CrGa (Fd-3m, No. 227) | r²SCAN | density: 6.973 g/cm³ | mean distance to the nearest neighbour: 2.660 Å | lattice constant a: 6.144 Å | mean distance from the Ga site to its 8 nearest neighbours: 2.660 Å
LiInS2 (Fd-3m) | r²SCAN | density: 4.11 g/cm³ | energy above competing phases: 39 meV/atom | cohesive energy: 3.57 eV/atom [experiment: LiInS2 (orthorhombic, Pna21): density 3.54 g/cm³]